First-principles data

Within r2SCAN, RhPt6Cu5 (Immm) is found to have a volume of the conventional unit cell (Z = 2) of 328.3 Å³. Cs2Pb2AsP (R3m) was studied in SevenNet-l3i5 (machine-learned potential), where its volume of the conventional unit cell (hexagonal axes) equals 695.6 Å³ and its number of formula units Z equals 3. BaS2 (C2/c) was studied in HSE06, where its volume of the conventional unit cell (12 atoms) equals 356.5 Å³ and its volume per atom equals 29.71 Å³. Li5Pt3Sb3 (R3m) was studied in r2SCAN, where its volume of the conventional unit cell (hexagonal axes) equals 580.8 Å³ and its number of formula units Z equals 3. BaIr2Ru (R3m) was studied in PBEsol, where its volume of the conventional unit cell (hexagonal axes) equals 282.0 Å³, its number of formula units Z equals 3 and its volume per atom equals 23.50 Å³. Within r2SCAN, SrCaMgAl7 (P-4m2) is found to have a volume of the conventional unit cell of 443.4 Å³ and a number of formula units Z of 2. Within BEEF-vdW, CaLiZrIn (F-43m) is found to have a volume of the conventional unit cell (Z = 4) of 389.7 Å³ and a volume per atom of 24.35 Å³. Within BEEF-vdW, RbKSc2P2O (I4mm) is found to have a volume of the conventional unit cell of 328.4 Å³ and a number of atoms in the cell of 14. Ti2Ni2GaBi (I-42d) was studied in PBEsol, where its volume of the conventional unit cell (24 atoms) equals 393.8 Å³. Mn3Pd5 (Cmmm) was studied in r2SCAN, where its volume of the conventional unit cell equals 237.3 Å³, its number of formula units Z equals 2 and its volume per atom equals 14.83 Å³. YZr2N3 (P4/nmm) was studied in r2SCAN, where its volume of the conventional unit cell equals 308.6 Å³ and its number of atoms in the cell equals 24. Mg2Zn4Se4TeS (Cm) was studied in PBEsol, where its volume of the conventional unit cell (Z = 2) equals 575.0 Å³ and its volume per atom equals 23.96 Å³. Within r2SCAN+D4, Cu3I2Cl (Imm2) is found to have a volume of the conventional unit cell of 289.0 Å³ and a number of formula units Z of 2. Within r2SCAN+D3, Ru is found to have a volume of the conventional unit cell (2 atoms) of 26.70 Å³. Within PBEsol, La4As2SbBi (P2/m) is found to have a volume of the conventional unit cell (Z = 1) of 250.3 Å³. GaVO4 (P1) was studied in PBEsol, where its volume of the conventional unit cell (24 atoms) equals 284.1 Å³ and its volume per atom equals 11.84 Å³. Hf4Os3Au (Im-3m) was studied in r2SCAN, where its volume of the conventional unit cell (Z = 2) equals 282.2 Å³. rock salt ThC was studied in PBE, where its volume of the conventional unit cell (8 atoms) equals 153.0 Å³ and its volume per atom equals 19.13 Å³. Within r2SCAN, BaSiO3 (P2_12_12_1) is found to have a volume of the conventional unit cell (Z = 4) of 321.6 Å³. InCuSb (F-43m) was studied in r2SCAN, where its volume of the conventional unit cell equals 266.1 Å³ and its number of formula units Z equals 4. BaSr2Zn (P4/mmm) was studied in PBEsol, where its volume of the conventional unit cell equals 163.0 Å³ and its number of atoms in the cell equals 4. AuGeBi (P3m1) was studied in PBEsol, where its volume of the conventional unit cell equals 69.32 Å³, its number of formula units Z equals 1 and its volume per atom equals 23.11 Å³. Ni5Pd4 (I4/mmm) was studied in r2SCAN, where its volume of the conventional unit cell (18 atoms) equals 227.7 Å³. Within SevenNet-0 (machine-learned potential), AgNa2N (P4/mmm) is found to have a volume of the conventional unit cell (4 atoms) of 93.52 Å³.